Crystal; Space group; Case; Theory; Remark; Result
ZnSiN₂; R3̄m; +1% uniaxial deformation along [112̄0]; HSE; -; calculated min. direct gap 4.196 eV
Cd₄SeS₃; Pmn2₁; Se antisite on the Cd site, Wyck. 4b, frac. coords. 0.24 0.66 0.98; HSE; further charges may be stable; "trap level Et − Ev (2+/1+) 0.32 eV; trap depth Ec − Et (2+/1+) 1.73 eV; trap level Et − Ev (1+/0) 0.65 eV; donor ionization energy (1+/0) 1.39 eV; trap level Et − Ev (0/2-) 1.94 eV; trap depth Ec − Et (0/2-) 0.10 eV"
LaSbSiO₆; P312; temperature: 300; Boltzmann equation in PET-MAD, on a structure that the potential relaxed and DFT didn't; -; "ratio of coherences' conductivity κC to total lattice thermal conductivity at room temperature (Boltzmann equation, machine-learned force field) 2.29 %; fractional four-phonon scattering rate Γ4/Γ_tot of heat-carrying phonons at room temperature from the Boltzmann transport equation (BTE) using an ML interatomic potential 4.0 %; Λ50 at room temperature (phonon BTE, MLIP) 27.4 nm; κ_lat (a axis, 300 K, MLIP-BTE) 9.17 W/(m K); κ_lat along the b axis at room temperature from the phonon Boltzmann equation with a machine-learned potential 9.17 W/(m K); κph ∥ c (300 K, BTE, ML potential) 8.60 W/(m K)"
Mg₂HgSe₃; Cmc2₁; (110) slab; r²SCAN; -; VBM depth below vacuum 6.35 eV